DFT results

1. Sr6Al7O16F (space group I-42d), Fe on Al's site, site 16e at 0.02 0.73 0.39: r2SCAN with HSE06 band edges transition level below conduction band (+2/+1) 4.88 eV, transition level above valence band (+1/0) 1.46 eV, transition level below conduction band (+1/0) 3.80 eV, transition level above valence band (0/-1) 4.68 eV
2. brannerite-type MgV2O6 (space group C2/m), Mg vacancy: HSE06 hybrid DFT transition level below conduction band (+3/+2) 3.23 eV, transition level above valence band (+2/+1) 1.75 eV, transition level below conduction band (+2/+1) 2.41 eV
3. ZnInGaO4 (space group R3m), B on Zn's site: r2SCAN with HSE06 band edges (remark: further charges may be stable) transition level below conduction band (+1/0) 0.03 eV
4. MgHg2S3 (space group No. 44), H_{i} defect: r2SCAN+rVV10 with HSE06 band edges transition level below conduction band (+1/0) 0.01 eV
5. Ba3(BO3)P (space group P63/mmc), C on P's site: r2SCAN with HSE06 band edges transition level below conduction band (+2/+1) 2.16 eV, transition level above valence band (+1/0) 0.73 eV, transition level below conduction band (+1/0) 1.54 eV, transition level above valence band (0/-1) 1.40 eV, transition level below conduction band (0/-1) 0.87 eV
6. Cu2GaBS4 (space group No. 82), S_{Ga} defect: HSE06 hybrid DFT transition level below conduction band (+1/0) 2.83 eV, transition level above valence band (0/-1) 0.86 eV, transition level below conduction band (0/-1) 2.22 eV, transition level above valence band (-1/-2) 1.85 eV, transition level below conduction band (-1/-2) 1.23 eV